Simulation summary

rhombohedral PuSrO4 [R-3m], (11-20) surface plane, 5.8 Å thick
functional: DFT-PBEsol
remark: doubtful
work function φ: 3.90 eV

orthorhombic Ru2Fe3Nb2Ti3Sb5 [Imm2], (110) surface plane
functional: DFT-PBEsol
work function φ: 4.10 eV

cubic InPd [Pm-3m], (221) surface plane
functional: DFT-r2SCAN
work function φ: 4.40 eV

ScMnRh2 [P4/mmm], (100) surface, ending in MnRh over ScRh
functional: DFT-r2SCAN
work function φ: 4.28 eV

monoclinic Pt2Rh2Ti3 [C2/m], (001) surface plane, 6.3 Å thick
functional: r2SCAN+SOC
work function φ: 4.51 eV

rhombohedral ZnAg2La [R-3m], (11-20) surface plane, 9.1 Å thick
functional: rev-vdW-DF2
work function φ: 3.85 eV

Ta4NiB [P4/nbm], (221) surface, no spin
functional: DFT-r2SCAN
work function φ: 4.14 eV

Ti2Si [I4/mcm], (100) surface, 15.2 Å film
functional: DFT-HSE06
work function φ: 2.83 eV

rhombohedral ordered HgSe0.8S0.2 [R3m], (01-12) surface plane, top layer half a plane of Hg, then Se, Hg and S
functional: r2SCAN+rVV10
work function φ: 4.28 eV

tetragonal Ga5ZnTi4 [P4/m], (100) surface plane
functional: DFT-r2SCAN
work function φ: 4.22 eV

BiSr2F2, thin film exposing the (101) face, approximately 8 Å thick, indexed in the ordered unit cell, with H on the outermost F sites
functional: DFT-PBEsol
remark: doubtful
work function φ: 2.25 eV

tetragonal Ga2ZnIrBa [P4/mmm], (100) surface plane, top layer half a plane of BaGa, then IrZnGa
functional: DFT-r2SCAN
work function φ: 2.51 eV

orthorhombic Ga6PdRu5 [Immm], (001) surface plane, 12.7 Å thick
functional: DFT-PBEsol
work function φ: 4.87 eV

cubic In8Ca19N7 [Fm-3m], (111) surface plane, top layer N, then Ca6In3
functional: DFT-r2SCAN
work function φ: 2.94 eV

rhombohedral MoZr2HfC4 [R3m], (11-20) surface plane, 8.1 Å thick
functional: DFT-HSE06
work function φ: 3.44 eV

VCo [Pm-3m], (211) surface
functional: DFT-r2SCAN
work function φ: 4.05 eV

Y3CuAl3 [C2/m], (010) surface, ending in Y3CuAl3 over Y3CuAl3
functional: DFT-r2SCAN
work function φ: 3.61 eV

NiAuSn2 [Pmmn], (100) surface, 7.7 Å film
functional: DFT-HSE06
work function φ: 4.42 eV

Sr2Ca2Mg [I4/mmm], (100) surface, 6.2 Å film
functional: DFT-r2SCAN
work function φ: 2.92 eV

monoclinic Ta5TiC4 [C2/m], (20-1) surface plane, top layer half a plane of Ta, then 2 C
functional: DFT-r2SCAN
work function φ: 3.88 eV

orthorhombic Rh4YSi2 [Pnma], (001) surface plane, top layer Rh, then Si
functional: DFT-r2SCAN
work function φ: 4.31 eV

rhombohedral YbCsS2 [R-3m], (0001) surface plane, top layer half a plane of Cs, then S
functional: r2SCAN+rVV10
work function φ: 1.51 eV

Cu3AsSe2S2 [C2], (001) surface, ending in Se over Cu
functional: DFT-r2SCAN
work function φ: 5.60 eV

monoclinic Sn4Nd2La3 [P2_1/c], (20-1) surface plane
functional: r2SCAN+rVV10
work function φ: 3.33 eV